With DFT (r2SCAN), we obtain for TiRhZn (P3̄m1) a dNN(Ti–Rh) of 2.57 angstrom and a NN Zn–Zn separation of 2.63 angstrom.

Calculations on Hf₂Zn₂Al (Cmmm) with DFT (r2SCAN) yield a C44 of 70.4 GPa, a C55 of 96.7 GPa and a C66 of 92.4 GPa.

With DFT (PBEsol), we obtain for CaAg₆Ga₂ (P4/mmm) (remark: doubtful: the k-mesh, or the interpolation on it, may be too coarse) a near-Fermi-level density of states (DOS, window half-width ≈ 0.2 eV) of 0.288 states/eV per atom.

With DFT (r2SCAN), we obtain for Y2Ni12P7 (P-6) a bulk modulus B0 of 185 GPa.

Calculations on C12H13N5O5 (P21) with r2SCAN+rVV10 yield a C 2p PDOS per atom integrated over occupied states of 2.4, a DOS-weighted average of E − E_VBM over occupied C 2p states of -5.49 eV, a H 1s PDOS per atom integrated over occupied states of 0.5, a DOS-weighted average of E − E_VBM over occupied H 1s states of -7.18 eV, an O 2p PDOS per atom integrated over occupied states of 4.8 and a DOS-weighted average of E − E_VBM over occupied O 2p states of -4.27 eV.

Calculations on CoSb2O3Br2 (P-1) with r2SCAN+U+rVV10 and HSE06 yield a position of the strongest infrared absorption band of 569 1/cm, an intensity of the strongest IR band of 842 km/mol, a total integrated IR intensity of 4073 km/mol and a maximum polar LO phonon wavenumber of 679 1/cm.

Calculations on NaLuS₂ (R3̄m) (at 600 K) with DFT (r2SCAN) yield a lattice thermal conductivity (kL) of 2.1 W/(m K), an isotopically pure lattice thermal conductivity of 2.1 W/(m K), a phonon thermal conductivity κph in grains of size 100 nm of 1.7 W/(m K), a lattice thermal diffusivity αL of 1.1 mm²/s, a constant-volume volumetric heat capacity ρc_v of 1.88 MJ/(m³ K) and a specific-heat-weighted anharmonic phonon linewidth in percent of frequency of 4.6.

Calculations on AgMn₆(P₃O₁₀)(P₂O₇)₂ (P2₁/m) with r2SCAN+U yield an E_above_hull of 0.0 meV atom⁻¹ and a density ρ of 3.83 g/cc.

With DFT (PBEsol), we obtain for ZrPb₂ (Cmcm) a lowest Γ-point phonon frequency excluding acoustic modes (imaginary reported as negative) of 44.65 1/cm.

Calculations on YInSn (P3m1) with DFT (r2SCAN) yield a real part of the dielectric constant at a wavelength of 633 nm of 6.8 and an absorptive part ε2 of the complex permittivity for 633 nm light of 19.

Calculations on orthorhombic SiS₂ with r2SCAN+rVV10 and r2SCAN yield a wavenumber of the most intense Raman band of 433 1/cm, a Raman peak area percent (strongest line) of 51, a Raman scattering efficiency of the most intense mode of 660 ×10⁻⁹ per cm per sr, a total Raman scattering efficiency of 1300 ×10⁻⁹ per cm per sr and an average ion-clamped dielectric constant of 3.93.

In experiments on CrCl3 (C2/m), the formation enthalpy is -570.3 kJ/mol (monoclinic, 298 K). With rev-vdW-DF2, we obtain for monoclinic CrCl₃ an E_form of -1.30 eV atom⁻¹.